t-HfO2(001) (distorted by relaxation)/cubic TaN(100) junction | r²SCAN+rVV10 (remark: carriers leaked into the film; this method missed its lab check) | out-of-plane high-frequency dielectric constant of the film: 4.59